Calculated properties

Q: What does r2SCAN meta-GGA give for MgZr3Cu4 (space group I4/mmm)?
A: The d ln μ/d ln V of the magnetic moment μ is 0.94 and the bulk modulus under hydrostatic loading is 115 GPa.

Q: What does r2SCAN meta-GGA give for tetragonal Ba5SnZn2 (space group I4/mcm, no. 140)?
A: The d ln μ/d ln V of the magnetic moment μ is 0.27.

Q: What does r2SCAN meta-GGA give for tetragonal CoGaMnNb (space group I-4m2, no. 119)?
A: The d ln μ/d ln V of the magnetic moment μ is 1.92 and the bulk modulus under hydrostatic loading is 146 GPa.

Q: What does r2SCAN meta-GGA give for tetragonal Ga4ScTi2 (space group I4/mmm, no. 139)?
A: The d ln μ/d ln V of the magnetic moment μ is 1.27 and the bulk modulus under hydrostatic loading is 107 GPa.

Task: estimate the r2SCAN meta-GGA result for hexagonal Sn6V6Zr (space group P6/mmm, no. 191).
Answer: d ln μ/d ln V of the magnetic moment μ 5.18 and bulk modulus under hydrostatic loading 112 GPa

Q: What does r2SCAN meta-GGA give for tetragonal Mg3Sc2Zr (space group P4/mmm, no. 123)?
A: The d ln μ/d ln V of the magnetic moment μ is 0.98 and the bulk modulus under hydrostatic loading is 58.3 GPa.

Q: What does r2SCAN meta-GGA give for monoclinic Al7Mn5Y (space group Cm, no. 8)?
A: The d ln μ/d ln V of the magnetic moment μ is 1.27 and the bulk modulus under hydrostatic loading is 87.4 GPa.

Task: estimate the r2SCAN meta-GGA result for monoclinic Ca3Mn2N4 (space group C2/m, no. 12).
Answer: d ln μ/d ln V of the magnetic moment μ 0.68 and bulk modulus under hydrostatic loading 94.2 GPa

Task: estimate the r2SCAN meta-GGA result for tetragonal Fe2GdGe2 (space group I4/mmm, no. 139).
Answer: d ln μ/d ln V of the magnetic moment μ 0.27 and bulk modulus under hydrostatic loading 112 GPa

Task: estimate the r2SCAN+rVV10 result for monoclinic CrSe4Zr (space group P2/m, no. 10).
Answer: d ln μ/d ln V of the magnetic moment μ 0.30 and bulk modulus under hydrostatic loading 37.3 GPa

Task: estimate the r2SCAN meta-GGA result for trigonal C2La9Sn3 (space group P-3m1, no. 164).
Answer: d ln μ/d ln V of the magnetic moment μ 4.85 and bulk modulus under hydrostatic loading 48.2 GPa

Q: What does r2SCAN+U give for A-site-ordered perovskite Cu3Mn4O12Y?
A: The d ln μ/d ln V of the magnetic moment μ is 0.75 and the bulk modulus under hydrostatic loading is 219 GPa.

Q: What does r2SCAN meta-GGA give for ScZrGa (space group P63/mmc)?
A: The d ln μ/d ln V of the magnetic moment μ is 1.52 and the bulk modulus under hydrostatic loading is 90.2 GPa.

Q: What does r2SCAN meta-GGA give for cubic CoGaIrSc (space group F-43m, no. 216)?
A: The d ln μ/d ln V of the magnetic moment μ is 3.68 and the bulk modulus under hydrostatic loading is 154 GPa.

Q: What does r2SCAN meta-GGA give for tetragonal Co2MnNPt (space group P4/mmm, no. 123)?
A: The d ln μ/d ln V of the magnetic moment μ is 0.49 and the bulk modulus under hydrostatic loading is 213 GPa.

Task: estimate the r2SCAN meta-GGA result for monoclinic AlGaV3 (space group C2/m, no. 12).
Answer: d ln μ/d ln V of the magnetic moment μ 2.76 and bulk modulus under hydrostatic loading 118 GPa

Task: estimate the r2SCAN meta-GGA result for tetragonal Au2InTi3 (space group P4/mmm, no. 123).
Answer: d ln μ/d ln V of the magnetic moment μ 0.87

Task: estimate the r2SCAN meta-GGA result for rhombohedral Fe6InN2Zn (space group R-3m, no. 166).
Answer: d ln μ/d ln V of the magnetic moment μ 0.97 and bulk modulus under hydrostatic loading 158 GPa

Q: What does r2SCAN meta-GGA give for trigonal Ag2InLa3 (space group P-3m1, no. 164)?
A: The d ln μ/d ln V of the magnetic moment μ is -4.41 and the bulk modulus under hydrostatic loading is 51.1 GPa.

Q: What does r2SCAN+U give for rhombohedral CaO12Pd3V4 (space group R-3, no. 148)?
A: The d ln μ/d ln V of the magnetic moment μ is 1.00 and the bulk modulus under hydrostatic loading is 225 GPa.

Q: What does r2SCAN meta-GGA give for orthorhombic CuNi (space group Pnma, no. 62)?
A: The d ln μ/d ln V of the magnetic moment μ is 3.37 and the bulk modulus under hydrostatic loading is 184 GPa.

Q: What does r2SCAN meta-GGA give for tetragonal MnNi6W (space group P4/mmm, no. 123)?
A: The d ln μ/d ln V of the magnetic moment μ is 0.46 and the bulk modulus under hydrostatic loading is 220 GPa.

Q: What does r2SCAN meta-GGA give for CaLaCo4P4 (space group P4/mmm)?
A: The d ln μ/d ln V of the magnetic moment μ is 0.53 and the bulk modulus under hydrostatic loading is 99.5 GPa.

Task: estimate the r2SCAN meta-GGA result for cubic Fe4Sb12Sn (space group Im-3, no. 204).
Answer: d ln μ/d ln V of the magnetic moment μ 2.92 and bulk modulus under hydrostatic loading 71.7 GPa